* PuS2Cl2 (C2/m): r2SCAN+rVV10 mean Bader effective charge QB of Pu 2.05 e, mean Bader effective charge QB of S -0.38 e, mean Bader effective charge QB of Cl -0.64 e
* YIrGa3 (P2_1/m): DFT-r2SCAN mean Bader atomic volume of yttrium 16.3 Å^3, mean Bader atomic volume of iridium 22.8 Å^3, mean Bader atomic volume of gallium 17.5 Å^3
* BaZn2 (C2/c): DFT-r2SCAN real part of the relative permittivity at 633 nm -0.56, imaginary relative permittivity (2nk) at 633 nm 17
* AgGaTeS (Cc): r2SCAN+rVV10 root-mean-square displacement of Ag along one axis at 0 K 0.054 Å, root-mean-square displacement of Ga along one axis at 0 K 0.046 Å, root-mean-square displacement of Te along one axis at 0 K 0.041 Å, root-mean-square displacement of S along one axis at 0 K 0.053 Å
* CuInSSe (I2_12_12_1), -2.25% axial strain in the [001] direction: CHGNet 0.3.0 (machine-learned potential) lowest zone-center optical phonon frequency (negative if imaginary) 45.08 1/cm
* K2PbCuCl6 (P2_1/c): r2SCAN+U+rVV10 ΔE_hull 50 meV/atom, crystallographic density Dx 3.54 g/cm3, ΔHf (incl. SOC) -1.478 eV per atom
* Ca6Au2Sn7 (C2/m): DFT-r2SCAN number of 5d electrons per gold atom in filled states 9.7, band center ε_5d − EF of occupied Au states -5.06 eV, number of 5s electrons per tin atom in filled states 1.6, band center ε_5s − EF of occupied Sn states -7.26 eV, number of 5p electrons per tin atom in filled states 3.4, band center ε_5p − EF of occupied Sn states -2.27 eV
* BaErCuSe3 (Cmcm): r2SCAN+rVV10 rms vibrational amplitude of Cu in the a direction at 298 K 0.127 Å, square root of the b-axis mean-square displacement of Cu at 298 K 0.117 Å, 298 K rms displacement ⟨u_c²⟩^(1/2) of copper atoms 0.114 Å, rms vibrational amplitude of Se in the a direction at 298 K 0.088 Å, square root of the b-axis mean-square displacement of Se at 298 K 0.093 Å, 298 K rms displacement ⟨u_c²⟩^(1/2) of selenium atoms 0.091 Å
* Cu2ZnSiSe2S2 (C2), Co on the Zn site (CoZn): r2SCAN with HSE06 band edges (remark: further charges may be stable) emission bandwidth at room temperature for hole capture by a center of charge -1 0.24 eV
* CsH2PO4 (P21/m), on the r2SCAN structure: RPA (remark: Reuss's bound; only a stand-in for this quantity) bulk modulus 24 GPa
* C24H12Cl4N4O2S8 (P-1): r2SCAN+rVV10 reflectivity for light of wavelength 450 nm 18 %, reflectivity for light of wavelength 550 nm 17 %, reflectivity for light of wavelength 633 nm 14 %, reflectivity for light of wavelength 650 nm 13 %
* AZTS (I-42m), biaxially strained by +0.5% in the (001) plane: r2SCAN+rVV10 total energy per atom referenced to zero strain 0.204 meV/atom, ⟨σ∥⟩ (tension positive) 0.291 GPa